## Nd3Ga3Ge2O10S3 (P-62c)
vdW-DF2 results
remark: 4f levels left out
theoretical band gap: 2.63 eV

## NbPt2Se6 (C2/m)
rev-vdW-DF2 results
theoretical band gap: 0.00 eV

## Si2CN4 (Aea2)
GGA-PBEsol results
theoretical band gap: 4.29 eV

## Sr3GeS4 (Pmmm)
HSE results
theoretical band gap: 2.25 eV